First-principles data

D022 TiAl3 (space group I4/mmm), -0.75% biaxial strain in the (001) plane / GGA-PBEsol / a 3.786 Å / c-axis lattice parameter 8.581 Å / mass per unit volume 3.478 g/cm^3 / mean nearest-neighbour distance 2.677 Å / d_min(Al–first shell) 2.677 Å / distance from Al to its farthest first-shell neighbor 2.861 Å; vs experiment: unstrained TiAl3 (D0_22, I4/mmm): a = 3.85, c = 8.59 Å, density = 3.369 g/cm³